First-principles data

LDA gives wurtzite zinc telluride [#186] a cell volume of 106.6 Å³, a number of formula units Z of 2 and a volume per atom of 26.64 Å³.
MACE-MPA-0 (machine-learned potential) predicts that monoclinic mercuric molybdate (HgMoO₄) [#15] has a cell volume of 359.6 Å³ and a number of atoms in the cell of 24.